Computed values

- Ra₄Ba₄PtHf₇O₂₄ (P4̄3m): r2SCAN+rVV10 cell volume 578.4 Å³, number of atoms in the cell 40
- V5Mo (C2/m): MACE-MPA-0 (machine-learned potential) cell volume 165.3 Å³, number of formula units Z 2
- ZnSnS2 (C2/m): r2SCAN cell volume V (Z = 4) 331.8 Å³
- Pr₂Ni₅B₄ (C2/m): r2SCAN volume of the unit cell (Z = 2) 274.3 Å³, volume per atom 12.47 Å³
- Ca₃Fe₂O₅Cl₂ (I4/mmm): r2SCAN unit cell volume (24 atoms) 345.9 Å³, volume per atom 14.41 Å³
- RbYbBr₃ (Pm3̄m): r2SCAN unit-cell volume (5 atoms) 176.7 Å³, volume per atom 35.35 Å³
- ScB₂C (P4₂/mbc): r2SCAN cell volume 298.2 Å³, number of atoms in the cell 32, volume per atom 9.320 Å³
- GaSiO₃ (P3̄1m): HSE06 cell volume V (10 atoms) 114.9 Å³